Formula; Space group; Theory; Result; lab value
triclinic PtAuF₆; P1̄; r2SCAN; "density ρ 7.54 g cm⁻³; energy relative to competing phases 8 meV per atom; cohesion energy 3.10 eV atom⁻¹"; -
GdScCBr; R3m; r2SCAN; "density ρ 6.33 g cm⁻³; energy relative to competing phases 36 meV per atom; cohesion energy 5.37 eV atom⁻¹; N(EF) 0.31 per eV per atom"; -
monoclinic La₂C₃; C2/m; r²SCAN+rVV10; "density ρ 6.20 g cm⁻³; cohesion energy 6.62 eV atom⁻¹; N(EF) 0.438 per eV per atom"; La2C3 (I-43d): density 6.08 g/cm³
LiPd2GaO6; C2/c; r2SCAN; "density ρ 5.61 g cm⁻³; cohesion energy 4.10 eV atom⁻¹"; -
tetragonal Sr₂ZrGeO₆; I4/m; r2SCAN; "density ρ 5.82 g cm⁻³; energy relative to competing phases 3 meV per atom; cohesion energy 6.07 eV atom⁻¹"; -
ScVPd2Sn2; I-42d; r2SCAN; "density ρ 7.60 g cm⁻³; energy relative to competing phases 102 meV per atom; cohesion energy 4.44 eV atom⁻¹"; -
AcPt2; I41/amd; r2SCAN; "density ρ 13.81 g cm⁻³; cohesion energy 6.07 eV atom⁻¹; N(EF) 0.437 per eV per atom"; -
hexagonal YbCuGe; P6₃/mmc; r2SCAN; "density ρ 8.95 g cm⁻³; cohesion energy 3.88 eV atom⁻¹; N(EF) 1.58 per eV per atom"; YbCuGe (hexagonal): density 9.49 g/cm³ (298 K)
SrLaCd2Ge2; P-3m1; r2SCAN; "density ρ 6.22 g cm⁻³; energy relative to competing phases 32 meV per atom; cohesion energy 3.21 eV atom⁻¹; N(EF) 0.40 per eV per atom"; -
Zn3P2F2; P2; r²SCAN+rVV10; "density ρ 4.39 g cm⁻³; energy relative to competing phases 59 meV per atom; cohesion energy 3.21 eV atom⁻¹"; -
orthorhombic K₂FeO₃; Cmcm; r2SCAN; "density ρ 2.84 g cm⁻³; cohesion energy 4.10 eV atom⁻¹"; -
tetragonal Mn₂Ga₅; P4/mbm; r2SCAN; "density ρ 7.32 g cm⁻³; energy relative to competing phases 18 meV per atom; cohesion energy 3.10 eV atom⁻¹; N(EF) 0.35 per eV per atom"; -
tetragonal RbCdSb; P4/nmm; r²SCAN+rVV10; "density ρ 5.27 g cm⁻³; energy relative to competing phases -102 meV per atom; cohesion energy 2.16 eV atom⁻¹"; -
tetragonal BaAl₂Si₂; I4/mmm; r2SCAN; "density ρ 3.56 g cm⁻³; energy relative to competing phases 10 meV per atom; cohesion energy 4.07 eV atom⁻¹; N(EF) 0.21 per eV per atom"; -
rhombohedral LiTiCl₃; R3c; r²SCAN+U+rVV10; "density ρ 2.63 g cm⁻³; energy relative to competing phases 25 meV per atom"; -
CsCl-type RhIn; Pm3̄m; PBEsol; "density ρ 11.15 g cm⁻³; avg. NN distance rNN 2.762 angstrom; lattice parameter along the a axis 3.189 angstrom; average Rh-site bond length (8 nearest neighbors) 2.762 angstrom"; a = 3.2 Å (CsCl type (B2))